When Ga2Te5 (I4/m) (temperature: 600, bands: hse06, carriers: holes, doping: 19) is calculated with AMSET without the carriers' screening of phonons (r2SCAN's bands fitted to HSE06's, with spin-orbit coupling), the fraction of hole scattering due to polar phonons in the pure crystal at 600 K is 87 %, the inverse hole lifetime due to polar phonons in the impurity-free crystal at 600 K is 124.7 per ps and the thermoelectric power from AMSET for 10¹⁹ holes/cm³ at 600 K is 482 μV K⁻¹.
We ran AMSET without the carriers' screening of phonons (r2SCAN's bands fitted to HSE06's, with spin-orbit coupling) on Mg2TeSe (R3m) and found that its fraction of hole scattering due to polar phonons in the pure crystal at 600 K is 87 %, its ratio of the maximum p-type power factor along the best axis to the worst-axis power factor at the same carrier concentration (AMSET, 600 K) is 110.1, its AMSET best-axis power factor S²σ at optimal hole doping at 600 K is 6.4 μW/(cm K²), its hole conductivity σp from AMSET (10¹⁹ holes/cm³, 600 K) is 15 S/cm and its hole mobility at p = 10¹⁹ cm⁻³ and 600 K (AMSET) is 10 cm²/Vs.
We ran AMSET without the carriers' screening of phonons (r2SCAN's bands fitted to HSE06's, with spin-orbit coupling) on alpha-Al₂O₃ and found that its fraction of hole scattering due to polar phonons in the pure crystal at 600 K is 97 %, its ratio of the maximum p-type power factor along the best axis to the worst-axis power factor at the same carrier concentration (AMSET, 600 K) is 1.6, its AMSET best-axis power factor S²σ at optimal hole doping at 600 K is 8.7 μW/(cm K²), its hole conductivity σp from AMSET (10¹⁹ holes/cm³, 600 K) is 3 S/cm and its hole mobility at p = 10¹⁹ cm⁻³ and 600 K (AMSET) is 2 cm²/Vs.